HSE06 hybrid DFT predicts that MoW3 [R-3m] has a cell volume (hexagonal axes) of 188.8 Å³ and a number of formula units Z of 3.
DFT (PBEsol) predicts that In2Hf5N3 [R-3m] has a volume of the conventional unit cell (hexagonal axes) of 461.2 Å³ and a number of atoms in the cell of 30.
DFT (PBEsol) gives MnFe2Si [Fm-3m] a cell volume (16 atoms) of 168.2 Å³.
MACE-MPA-0 (machine-learned potential) predicts that PbZnSe2 [R-3m] has a volume of the conventional unit cell (hexagonal axes) of 289.0 Å³ and a number of formula units Z of 3.